Computed values

At the r²SCAN+rVV10 shifted to the HSE06 gap level, C10H8N2O7P2Sn3 (P-1) shows a direct-transition absorption onset at α = 1 × 10⁴ cm⁻¹ of 2.86 eV, a calculated absorption edge offset above Eg of 0.17 eV, a direct-transition absorption onset at α = 10 × 10⁴ cm⁻¹ of 3.63 eV, a 589 nm absorption coefficient due to k-conserving transitions of 0.00 per μm and a theoretical maximum power conversion efficiency of a 0.5 μm thick solar cell from direct absorption of 5.3 %.

According to r²SCAN+rVV10 shifted to the HSE06 gap, rhombohedral NaCa2GaCl6 (R3, No. 146) has a direct-transition absorption onset at α = 1 × 10⁴ cm⁻¹ of 4.88 eV, a calculated absorption edge offset above Eg of 0.01 eV, a direct-transition absorption onset at α = 10 × 10⁴ cm⁻¹ of 5.27 eV, a 589 nm absorption coefficient due to k-conserving transitions of 0.00 per μm and a theoretical maximum power conversion efficiency of a 0.5 μm thick solar cell from direct absorption of 0.0 %.

At the r²SCAN+rVV10 shifted to the HSE06 gap level, triclinic CsTlSiSe3 (P-1, No. 2) shows a direct-transition absorption onset at α = 1 × 10⁴ cm⁻¹ of 2.95 eV, a calculated absorption edge offset above Eg of 0.34 eV, a direct-transition absorption onset at α = 10 × 10⁴ cm⁻¹ of 3.21 eV, a 589 nm absorption coefficient due to k-conserving transitions of 0.00 per μm and a theoretical maximum power conversion efficiency of a 0.5 μm thick solar cell from direct absorption of 4.5 %.

According to r²SCAN shifted to the HSE06 gap, SrUO2(SeO3)2 (P-1) has a direct-transition absorption onset at α = 1 × 10⁴ cm⁻¹ of 3.88 eV, a calculated absorption edge offset above Eg of 0.11 eV, a direct-transition absorption onset at α = 10 × 10⁴ cm⁻¹ of 4.43 eV, a 589 nm absorption coefficient due to k-conserving transitions of 0.00 per μm and a theoretical maximum power conversion efficiency of a 0.5 μm thick solar cell from direct absorption of 0.1 %.

At the r²SCAN+U shifted to the HSE06 gap level, orthorhombic KIn2CrF6 (Pnnm, No. 58) shows a direct-transition absorption onset at α = 1 × 10⁴ cm⁻¹ of 4.01 eV, a calculated absorption edge offset above Eg of 0.31 eV, a direct-transition absorption onset at α = 10 × 10⁴ cm⁻¹ of 4.89 eV, a 589 nm absorption coefficient due to k-conserving transitions of 0.00 per μm and a theoretical maximum power conversion efficiency of a 0.5 μm thick solar cell from direct absorption of 0.0 %.

At the r²SCAN+U shifted to the HSE06 gap level, monoclinic CrSO4·3H2O (Cc, No. 9) shows a direct-transition absorption onset at α = 1 × 10⁴ cm⁻¹ of 5.59 eV, a calculated absorption edge offset above Eg of 1.10 eV, a direct-transition absorption onset at α = 10 × 10⁴ cm⁻¹ of 7.82 eV, a 589 nm absorption coefficient due to k-conserving transitions of 0.00 per μm and a theoretical maximum power conversion efficiency of a 0.5 μm thick solar cell from direct absorption of 0.0 %.

According to r²SCAN+rVV10 shifted to the HSE06 gap, rhombohedral Na4La3CeS8 (R-3m, No. 166) has a direct-transition absorption onset at α = 1 × 10⁴ cm⁻¹ of 3.95 eV, a calculated absorption edge offset above Eg of 1.01 eV, a direct-transition absorption onset at α = 10 × 10⁴ cm⁻¹ of 5.36 eV, a 589 nm absorption coefficient due to k-conserving transitions of 0.00 per μm and a theoretical maximum power conversion efficiency of a 0.5 μm thick solar cell from direct absorption of 2.1 %.

According to r²SCAN+rVV10 shifted to the HSE06 gap, tetragonal NaAcCl4 (I41/amd, No. 141) has a direct-transition absorption onset at α = 1 × 10⁴ cm⁻¹ of 6.43 eV, a calculated absorption edge offset above Eg of 0.59 eV, a direct-transition absorption onset at α = 10 × 10⁴ cm⁻¹ of 6.92 eV, a 589 nm absorption coefficient due to k-conserving transitions of 0.00 per μm and a theoretical maximum power conversion efficiency of a 0.5 μm thick solar cell from direct absorption of 0.0 %.

According to r²SCAN+U shifted to the HSE06 gap, orthorhombic CrVO4 (Cmcm, No. 63) has a direct-transition absorption onset at α = 1 × 10⁴ cm⁻¹ of 4.06 eV, a calculated absorption edge offset above Eg of 0.29 eV, a direct-transition absorption onset at α = 10 × 10⁴ cm⁻¹ of 4.12 eV, a 589 nm absorption coefficient due to k-conserving transitions of 0.00 per μm and a theoretical maximum power conversion efficiency of a 0.5 μm thick solar cell from direct absorption of 0.0 %.

At the r²SCAN shifted to the HSE06 gap level, rhombohedral Ca3UO6 (R-3, No. 148) shows a direct-transition absorption onset at α = 1 × 10⁴ cm⁻¹ of 4.71 eV, a calculated absorption edge offset above Eg of 0.55 eV, a direct-transition absorption onset at α = 10 × 10⁴ cm⁻¹ of 5.26 eV, a 589 nm absorption coefficient due to k-conserving transitions of 0.00 per μm and a theoretical maximum power conversion efficiency of a 0.5 μm thick solar cell from direct absorption of 0.0 %.

At the r²SCAN shifted to the HSE06 gap level, La3PrZr4O14 (R-3m) (remark: 4f levels left out) shows a direct-transition absorption onset at α = 1 × 10⁴ cm⁻¹ of 5.90 eV, a calculated absorption edge offset above Eg of 0.39 eV, a direct-transition absorption onset at α = 10 × 10⁴ cm⁻¹ of 6.39 eV, a 589 nm absorption coefficient due to k-conserving transitions of 0.00 per μm and a theoretical maximum power conversion efficiency of a 0.5 μm thick solar cell from direct absorption of 0.0 %.

At the r²SCAN+rVV10 shifted to the HSE06 gap level, monoclinic C12H11NO3 (Pc, No. 7) shows a direct-transition absorption onset at α = 1 × 10⁴ cm⁻¹ of 4.44 eV, a calculated absorption edge offset above Eg of 0.30 eV, a direct-transition absorption onset at α = 10 × 10⁴ cm⁻¹ of 4.53 eV, a 589 nm absorption coefficient due to k-conserving transitions of 0.00 per μm and a theoretical maximum power conversion efficiency of a 0.5 μm thick solar cell from direct absorption of 0.0 %.

According to r²SCAN+U shifted to the HSE06 gap, orthorhombic FrMnAlF6 (Imma, No. 74) has a direct-transition absorption onset at α = 1 × 10⁴ cm⁻¹ of 6.76 eV, a calculated absorption edge offset above Eg of 1.43 eV, a direct-transition absorption onset at α = 10 × 10⁴ cm⁻¹ of 9.15 eV, a 589 nm absorption coefficient due to k-conserving transitions of 0.00 per μm and a theoretical maximum power conversion efficiency of a 0.5 μm thick solar cell from direct absorption of 0.0 %.

According to r²SCAN shifted to the HSE06 gap, monoclinic Li4TlSbO6 (C2, No. 5) has a direct-transition absorption onset at α = 1 × 10⁴ cm⁻¹ of 4.25 eV, a calculated absorption edge offset above Eg of 0.60 eV, a direct-transition absorption onset at α = 10 × 10⁴ cm⁻¹ of 4.71 eV, a 589 nm absorption coefficient due to k-conserving transitions of 0.00 per μm and a theoretical maximum power conversion efficiency of a 0.5 μm thick solar cell from direct absorption of 0.0 %.

According to r²SCAN+rVV10 shifted to the HSE06 gap, triclinic C12H24CuN10O8 (P-1, No. 2) has a direct-transition absorption onset at α = 1 × 10⁴ cm⁻¹ of 5.27 eV, a calculated absorption edge offset above Eg of 1.04 eV, a direct-transition absorption onset at α = 10 × 10⁴ cm⁻¹ of 5.87 eV, a 589 nm absorption coefficient due to k-conserving transitions of 0.00 per μm and a theoretical maximum power conversion efficiency of a 0.5 μm thick solar cell from direct absorption of 0.0 %.

At the r²SCAN+rVV10 shifted to the HSE06 gap level, BaSr2PbBr8 (Pmmm) shows a direct-transition absorption onset at α = 1 × 10⁴ cm⁻¹ of 4.68 eV, a calculated absorption edge offset above Eg of 0.11 eV, a direct-transition absorption onset at α = 10 × 10⁴ cm⁻¹ of 4.91 eV, a 589 nm absorption coefficient due to k-conserving transitions of 0.00 per μm and a theoretical maximum power conversion efficiency of a 0.5 μm thick solar cell from direct absorption of 0.0 %.